Simulation summary

* monoclinic RhMnNi2Se8 (C2/m), under 4 GPa pressure: DFT-LDA (remark: not the ground state) density of states N(E) averaged over approximately EF ± 0.4 eV 0.484 states/eV per atom, near-EF spin polarization -15.06 %, largest local spin magnetic moment μ_spin 2.552 μB